First-principles data

DFT (r2SCAN) gives H6IrMn2 in R-3m a density ρ of 7.14 g/cm^3, an energy relative to competing phases of 29 meV atom⁻¹, a cohesive energy Ec of 3.17 eV per atom and a DOS at EF of 0.28 per eV per atom.